Computed values

We ran r2SCAN+rVV10 shifted to the HSE06 gap on Li2AgAsSe4 (I-4, #82) and found that its calculated onset above band gap is 0.14 eV, its onset of direct absorption at 10 per μm is 2.27 eV, its direct absorption at 589 nm is 3.9 per μm and its efficiency of an ideal solar cell 0.5 μm thick by direct absorption is 21.1 %.
When Bi4SiSe7 (P-3m1, #164) is calculated with r2SCAN+rVV10 shifted to the HSE06 gap, the calculated onset above band gap is 0.41 eV, the onset of direct absorption at 10 per μm is 1.55 eV, the direct absorption at 589 nm is 40 per μm and the efficiency of an ideal solar cell 0.5 μm thick by direct absorption is 20.3 %.
When Ag5Cl2F3 (C2/m, #12) is calculated with r2SCAN shifted to the HSE06 gap, the calculated onset above band gap is 1.00 eV, the onset of direct absorption at 10 per μm is 3.91 eV, the direct absorption at 589 nm is 0.18 per μm and the efficiency of an ideal solar cell 0.5 μm thick by direct absorption is 9.0 %.
We ran r2SCAN+U shifted to the HSE06 gap on laihunite (Fe3Si2O8) and found that its calculated onset above band gap is 0.08 eV, its onset of direct absorption at 10 per μm is 3.00 eV, its direct absorption at 589 nm is 0.55 per μm and its efficiency of an ideal solar cell 0.5 μm thick by direct absorption is 9.5 %.